DFT results

According to PBEsol, tetragonal ordered PbS₀.₂₅Se₀.₇₅ (space group #123) has a S_298.15 of 98.46 J/(mol K).
According to r2SCAN, triclinic BaIrGa₃ (space group #2) has an energy above hull (E_hull) of 45 meV atom⁻¹, an atomisation energy per atom of 4.08 eV/atom, an electronic DOS g(EF) of 0.21 per eV per atom, an unrenormalized Sommerfeld coefficient γ0 of 2.40 mJ/(mol K²), a calculated density of 7.41 g cm⁻³ and a formation energy E_f calculated with spin–orbit coupling (SOC) of -0.543 eV/atom.